DFT results

| crystal | symmetry | system | theory | remark | result |
|---|---|---|---|---|---|
| AgCu₂PdSc₄ | #166 | - | r²SCAN | - | bulk elastic modulus 100 GPa |
| m-hafnium oxide | - | nearest-neighbor Ti_Hf–Va_Hf pair | HSE | the host may rearrange around Ti_Hf–v_Hf(0); Ti_Hf–v_Hf can rearrange into a lower defect; v_Hf(+1) can rearrange into a lower defect; the host may rearrange around v_Hf(+1); a lower state of v_Hf(+1) may be missing | E_bind (> 0 is attractive) for Fermi level at the host's own trapped hole's level -0.41 eV |
| Cr₈InCd₃AsSe₃S₁₂ | #1 | - | r²SCAN | - | net magnetization 0.86 μB per atom |
| CuZnBi | F-43m | - | DFT-LDA | - | wavenumber of the lowest-lying optical phonon at the Brillouin zone centre (negative if imaginary) 96.68 cm-1 |
| fluoborite (Mg₃BO₃F₃) | - | point defect Va_F, at the chemical potential limit most favorable to the defect | r2SCAN with HSE06 band edges | - | ΔEf(q = +1) with the Fermi energy at the VBM -3.18 eV; ΔEf(q = 0) with the Fermi energy at the VBM 1.94 eV; ΔEf(q = -1) with the Fermi energy at the VBM 8.48 eV |
| CdI2 on HfSSe | - | - | r2SCAN+rVV10 with HSE06 band edges | - | conduction band offset ΔEc (positive if lower in HfSSe) 1.22 eV |
| IrRuBa₃LiO₉ | #186 | - | HSE | - | formation energy from the elements -1.89 eV per atom |
| NaLaSSe | R3m | - | GGA-PBEsol | - | θD^el 254.5 K |